## monoclinic SrCu₂ (C2/m)
DFT-r2SCAN results
V_zz at the Sr nucleus: 3.38 ×10²¹ V/m²
strontium electric field gradient (EFG) asymmetry parameter: 0.42
magnitude of the Sr quadrupole coupling constant: 25.0 MHz
highest-frequency Sr NQR line: 4.10 MHz

## KSn2(AsO4)3 (R-3c)
DFT-r2SCAN results
V_zz at the As nucleus: -0.97 ×10²¹ V/m²
arsenic electric field gradient (EFG) asymmetry parameter: 0.08
magnitude of the As quadrupole coupling constant: 7.32 MHz
highest-frequency As NQR line: 3.66 MHz

## Ba2Sr3Sb3 (P63/mcm)
r²SCAN+rVV10 results
V_zz at the Ba nucleus: 6.00 ×10²¹ V/m²
barium electric field gradient (EFG) asymmetry parameter: 0.00
magnitude of the Ba quadrupole coupling constant: 34.2 MHz
highest-frequency Ba NQR line: 17.1 MHz
V_zz at the Sr nucleus: -6.19 ×10²¹ V/m²
strontium electric field gradient (EFG) asymmetry parameter: 0.50

## orthorhombic Sc₄PS₃ (Cmmm)
DFT-r2SCAN results
V_zz at the P nucleus: 0.14 ×10²¹ V/m²
phosphorus electric field gradient (EFG) asymmetry parameter: 0.47

## tetragonal Sr₂Cr₂OSe₂F₂ (I4/mmm)
DFT-r2SCAN results
V_zz at the Sr nucleus: 1.89 ×10²¹ V/m²
strontium electric field gradient (EFG) asymmetry parameter: 0.00
magnitude of the Sr quadrupole coupling constant: 14.0 MHz
highest-frequency Sr NQR line: 2.33 MHz
V_zz at the Cr nucleus: 4.83 ×10²¹ V/m²
chromium electric field gradient (EFG) asymmetry parameter: 0.29

## rhombohedral Sr₃YCoO₆ (R-3c)
r²SCAN+U results
V_zz at the Co nucleus: 0.48 ×10²¹ V/m²
cobalt electric field gradient (EFG) asymmetry parameter: 0.00
magnitude of the Co quadrupole coupling constant: 4.88 MHz
highest-frequency Co NQR line: 1.05 MHz
V_zz at the O nucleus: 7.06 ×10²¹ V/m²
oxygen electric field gradient (EFG) asymmetry parameter: 0.21

## orthorhombic CaBiTaO₅ (Pbca)
DFT-r2SCAN results
V_zz at the Ca nucleus: -2.12 ×10²¹ V/m²
calcium electric field gradient (EFG) asymmetry parameter: 0.37
magnitude of the Ca quadrupole coupling constant: 2.09 MHz
highest-frequency Ca NQR line: 0.441 MHz
V_zz at the Bi nucleus: -55.7 ×10²¹ V/m²
bismuth electric field gradient (EFG) asymmetry parameter: 0.47

## tetragonal CrMn₂Zn (P4/mmm)
DFT-r2SCAN results
V_zz at the Cr nucleus: -1.04 ×10²¹ V/m²
chromium electric field gradient (EFG) asymmetry parameter: 0.00
magnitude of the Cr quadrupole coupling constant: 3.79 MHz
highest-frequency Cr NQR line: 1.89 MHz
V_zz at the Mn nucleus: -0.80 ×10²¹ V/m²
manganese electric field gradient (EFG) asymmetry parameter: 0.00

## tetragonal Au₆ZnBi (P4/mmm)
DFT-r2SCAN results
V_zz at the Zn nucleus: -0.92 ×10²¹ V/m²
zinc electric field gradient (EFG) asymmetry parameter: 0.00
magnitude of the Zn quadrupole coupling constant: 2.70 MHz
highest-frequency Zn NQR line: 0.811 MHz
V_zz at the Bi nucleus: 22.7 ×10²¹ V/m²
bismuth electric field gradient (EFG) asymmetry parameter: 0.00

## hexagonal DyCuGe (P6₃mc)
DFT-r2SCAN results
V_zz at the Cu nucleus: 5.32 ×10²¹ V/m²
copper electric field gradient (EFG) asymmetry parameter: 0.00
magnitude of the Cu quadrupole coupling constant: 28.3 MHz
highest-frequency Cu NQR line: 14.1 MHz
V_zz at the Ge nucleus: 2.78 ×10²¹ V/m²
germanium electric field gradient (EFG) asymmetry parameter: 0.00

## Ba2YSnO6 (Fm-3m)
DFT-r2SCAN results
V_zz at the Ba nucleus: 0.00 ×10²¹ V/m²
V_zz at the Y nucleus: 0.00 ×10²¹ V/m²
V_zz at the Sn nucleus: 0.00 ×10²¹ V/m²
V_zz at the O nucleus: 1.25 ×10²¹ V/m²
oxygen electric field gradient (EFG) asymmetry parameter: 0.00
magnitude of the O quadrupole coupling constant: 0.772 MHz

## NaCeS2 (R-3m)
DFT-r2SCAN results
V_zz at the Na nucleus: -0.011 ×10²¹ V/m²
sodium electric field gradient (EFG) asymmetry parameter: 0.00
magnitude of the Na quadrupole coupling constant: 0.028 MHz
highest-frequency Na NQR line: 0.014 MHz
V_zz at the S nucleus: 0.085 ×10²¹ V/m²
sulfur electric field gradient (EFG) asymmetry parameter: 0.00